Cu2PtNi in Pmmm; r2SCAN; lowest optical phonon at the zone centre (negative if imaginary) 102.7 cm⁻¹; mean linear thermal expansion coefficient at 300 K 11.73 10⁻⁶/K; mean Grüneisen parameter at 300 K 2.149; heat capacity at constant pressure at 300 K 99.12 J/(mol K); entropy at 298.15 K 136.16 J/(mol K)
GaAlPN in Pmm2; PBEsol; lowest optical phonon at the zone centre (negative if imaginary) 150.0 cm⁻¹; mean linear thermal expansion coefficient at 300 K 4.969 10⁻⁶/K; mean Grüneisen parameter at 300 K 0.829; heat capacity at constant pressure at 300 K 79.20 J/(mol K); entropy at 298.15 K 77.96 J/(mol K)